{"formula": "BaCo2P2", "sg": "I4/mmm", "xc": "r²SCAN", "reflectivity at 450 nm [%]": 34, "reflectivity at 550 nm [%]": 37, "reflectivity at 633 nm [%]": 40, "reflectivity at 650 nm [%]": 41}
{"formula": "NiPtAuZn", "sg": "P4/mmm", "case": "2/2 superlattice", "xc": "r²SCAN", "crystal density [g cm⁻³]": 15.11, "mean nearest-neighbor separation [angstrom]": 2.668, "a-axis lattice constant [angstrom]": 3.944, "unit-cell parameter c [angstrom]": 14.59, "Au–neighbour distance averaged over the 12 closest atoms [angstrom]": 2.751, "Pt–neighbour distance averaged over the 12 closest atoms [angstrom]": 2.690}
{"formula": "Sc7Pd2TeSe", "sg": "Imm2", "xc": "r²SCAN", "intraband plasma frequency [eV]": 2.04, "rms Fermi velocity ⟨v_F²⟩^(1/2) [×10⁵ m/s]": 2.00, "ρ·λ [×10⁻¹⁶ Ω m²]": 25.4, "lowest plasma frequency ω_p [eV]": 0.84, "largest principal value of ω_p [eV]": 3.23, "ρλ product along the best axis [×10⁻¹⁶ Ω m²]": 10.6}
{"formula": "NbMoSe4", "sg": "P-6m2", "xc": "r2SCAN+rVV10", "slope of ln(magnetic moment) vs. ln(volume)": 1.39, "B [GPa]": 34.6}
{"formula": "molybdite (molybdenum(VI) oxide)", "case": "Mo self-interstitial (Mo_{i}), equilibrated with the crystal's decomposition phases", "xc": "r2SCAN+rVV10 with HSE06 band edges", "remark": "further charges may be stable", "formation energy (charge +6, Fermi level at VBM) [eV]": -6.64, "formation energy (charge +5, Fermi level at VBM) [eV]": -5.43, "formation energy (charge +4, Fermi level at VBM) [eV]": -3.82, "formation energy (charge +3, Fermi level at VBM) [eV]": -2.02, "formation energy (charge +2, Fermi level at VBM) [eV]": 0.12, "formation energy (charge +1, Fermi level at VBM) [eV]": 2.15}
{"formula": "SrAu2O4", "sg": "I4_1/a", "case": "Y at the Sr position (Y_{Sr}), equilibrated with the crystal's decomposition phases", "xc": "r2SCAN with HSE06 band edges", "remark": "further charges may be stable", "defect formation energy at mid-gap [eV]": 0.91}
{"formula": "CoNi3", "sg": "Pmm2", "xc": "r²SCAN", "stiffness coefficient c44 [GPa]": 77.1, "stiffness coefficient c55 [GPa]": 68.7, "stiffness coefficient c66 [GPa]": 58.5}
{"formula": "rutile zinc difluoride", "case": "holes", "xc": "HSE06 with spin–orbit coupling", "Seebeck coefficient at 900 K and a carrier concentration of 1e+18 cm⁻³ [μV/K]": 910, "Seebeck coefficient at 900 K and a carrier concentration of 1e+19 cm⁻³ [μV/K]": 712, "Seebeck coefficient at 900 K and a carrier concentration of 1e+20 cm⁻³ [μV/K]": 513, "Seebeck coefficient at 900 K and a carrier concentration of 1e+21 cm⁻³ [μV/K]": 314}
{"formula": "euclase (BeAlSiO4(OH))", "xc": "HSE06", "theoretical lowest direct bandgap [eV]": 7.67}
{"formula": "zinc-blende GaAs", "sg": "F-43m", "case": "Ga on As's site next to N on As's site", "xc": "r²SCAN", "binding energy E_b (positive if bound) for Ga_{As}⁺¹ + N_{As}⁰ → (Ga_{As}-N_{As})⁺¹ [eV]": 0.24, "binding energy E_b (positive if bound) for Ga_{As}⁰ + N_{As}⁰ → (Ga_{As}-N_{As})⁰ [eV]": 0.25, "binding energy E_b (positive if bound) for Ga_{As}⁻¹ + N_{As}⁰ → (Ga_{As}-N_{As})⁻¹ [eV]": 0.22, "binding energy E_b (positive if bound) for Ga_{As}⁻² + N_{As}⁰ → (Ga_{As}-N_{As})⁻² [eV]": 0.14}
{"formula": "RbCaSbI6", "sg": "P312", "xc": "r²SCAN", "remark": "doubtful", "hole effective mass m_h* harmonically averaged over directions [m0]": 7.599}
{"formula": "BaPdAs", "sg": "I4_1md", "xc": "r2SCAN+rVV10", "bare Drude plasma energy [eV]": 3.12, "minimum unscreened ħω_p over polarizations [eV]": 2.43, "lowest plasmon energy ħω_pl [eV]": 10.25, "solar energy absorption of an opaque layer [%]": 58, "light transmittance τ_v of a 10 nm layer [%]": 52, "energy width ΔE of the hyperbolic window [eV]": 0.01}
{"formula": "HoNiPb2", "sg": "Cmcm", "case": "NSP calculation", "xc": "r²SCAN", "crystal density [g cm⁻³]": 11.13, "N(E_F) [per eV per atom]": 0.408}
{"formula": "LuSc2S3", "sg": "P-3m1", "xc": "PET-OMat-S (machine-learned potential)", "formation energy per atom [eV atom⁻¹]": -1.87}
{"formula": "La3Ru4P4", "sg": "Immm", "xc": "r²SCAN", "ρλ product along the least favorable axis [×10⁻¹⁶ Ω m²]": 38.5}
{"formula": "Y7PtBr12", "sg": "R-3", "xc": "r2SCAN+rVV10", "valence-band effective DOS at room temperature [cm⁻³]": 2.9e+19, "VB1–VB2 splitting in the spin channel of the VBM [eV]": 0.47, "energy spacing ΔE between the α- and β-spin valence-band tops [eV]": 0.38}